Simulation summary

Q: What does r²SCAN+rVV10 with HSE06 band edges give for the ZnSe(110)/La2O2Te(101) heterointerface?
A: The hole barrier from ZnSe into La2O2Te is -2.32 eV and the electron barrier from La2O2Te into ZnSe is -2.60 eV.